Calculations on Hf4C3S in P63/mmc with r2SCAN meta-GGA yield a wavelength of the dip in reflectivity of 490 nm and a reflectivity at the dip of 29 %.

Calculations on chromic bromide in R-3 (temperature: 300 K) with r²SCAN+U+rVV10 yield a median vg of heat-carrying phonons along the direction of lowest κ of 1.2 km/s and a median phonon lifetime (heat-carrying modes, minimum-κ direction) of 23 ps.

Calculations on MgY3C in Pm-3m with r2SCAN meta-GGA yield a near-Fermi-level density of states (DOS, window half-width ≈ 0.2 eV) of 1.227 states/eV per atom, a shear modulus (VRH average) of 37.17 GPa, an aggregate Young's modulus Y (VRH) of 94.38 GPa, a single-crystal elastic constant C11 of 102.2 GPa, a single-crystal elastic constant C12 of 51.31 GPa and a single-crystal elastic constant C44 of 47.89 GPa.

With r²SCAN+rVV10, we obtain for tunisite (NaCa2Al4(CO3)4(OH)8Cl) an electron band mass of 0.66 m_e.

With r2SCAN meta-GGA, we obtain for CaAu2GaAl in I-4m2 a wavelength of the dip in reflectivity of 570 nm and a reflectivity at the dip of 65 %.

With r²SCAN with HSE06 band edges, we obtain for a fluorine atom occupying a selenium lattice site (FSe) in Cu2CdGeSe2S2 in Fmm2 (under the most favorable growth conditions for the defect) a formation energy at the VBM for charge state +1 of 0.56 eV and a formation energy at the VBM for charge state -1 of 2.17 eV.

Calculations on Li8PdO6 in R-3 with r2SCAN meta-GGA yield a density of states effective mass for electrons of 8.3 m_e, a CB effective density of states at room temperature of 6.1e+20 cm^-3, an energy difference between the first and second conduction bands of 0.17 eV, a hole effective mass mp* of 3.4 m_e, a density-of-states mass md* for holes of 8.2 m_e and a VB effective density of states at room temperature of 5.9e+20 cm^-3.

With r2SCAN meta-GGA, we obtain for HfSe5 in Cmcm a light transmittance τv of a layer of thickness 10 nm under daylight illumination of 43 %, a plasmonic quality factor −ε1/ε2 at 633 nm of 0.22, a reflectance at 633 nm of 51 % and a polarization contrast in reflectance at 633 nm of 42 points.

With r2SCAN meta-GGA, we obtain for Pd6Zn5As in Immm a ħω_p (intraband, unscreened) of 4.71 eV, a minimum unscreened ħω_p over polarizations of 3.39 eV, a plasmonic quality factor −ε1/ε2 at 633 nm of 1.0, an αs (opaque sample) of 31 %, a visible light transmittance of a 10 nm film of 41 % and a width of the hyperbolic frequency range of 0.00 eV.

With r2SCAN meta-GGA, we obtain for a-Co0.49Fe0.23Ta0.15Nb0.13 (remark: a learned potential made the glass; some cells are partly ordered) a constant-volume specific heat (harmonic approximation, 100 K) of 0.185 J/(g K), a constant-volume specific heat (harmonic approximation, 150 K) of 0.239 J/(g K), a constant-volume specific heat (harmonic approximation, 200 K) of 0.265 J/(g K), a constant-volume specific heat (harmonic approximation, 250 K) of 0.279 J/(g K), a constant-volume specific heat (harmonic approximation, 300 K) of 0.287 J/(g K) and a constant-volume specific heat (harmonic approximation, 400 K) of 0.296 J/(g K).

With SevenNet-l3i5 (machine-learned potential), we obtain for Ti2WNi in P4/mmm a softest optical mode frequency at q = 0 (negative if unstable) of 107.9 cm⁻¹.

With r2SCAN meta-GGA, we obtain for EuPdSi3 in I4mm a formation energy of -0.61 eV per atom.

With PET-MAD-S 1.6 (machine-learned potential), we obtain for TlNa2Bi in Pmmn a softest optical mode frequency at q = 0 (negative if unstable) of 29.63 cm⁻¹.

Calculations on the Ba0.5Ca0.5HfO3–Ca0.5Pb0.5HfO3 heterointerface on a (001) Ba0.5Ca0.5HfO3 substrate with a dielectric-dependent hybrid + spin-orbit coupling (remark: this method failed a lab check: barrier for electrons) yield a conduction band step from Ba0.5Ca0.5HfO3 to Ca0.5Pb0.5HfO3 of -0.234 eV.

Calculations on TiNb2Se6 in C2/m with r²SCAN+rVV10 yield an ε1 at 633 nm of 0.42 and an optical dielectric constant (imaginary part, 633 nm) of 6.6.

With r2SCAN meta-GGA, we obtain for amorphous Fe67Y18B15 (remark: a learned potential made the glass; this method failed its lab check) a lattice thermal conductivity at room temperature of 0.61 W/(m·K).